| crystal | symmetry | theory | result |
|---|---|---|---|
| TiNbMn4 | F-43m, cubic | GGA-PBEsol | unit-cell volume 300.0 Å³; number of formula units Z 4 |
| rock-salt GaN | Fm-3m | GFN1-xTB (tight binding) | unit-cell volume 88.17 Å³; number of atoms in the cell 8 |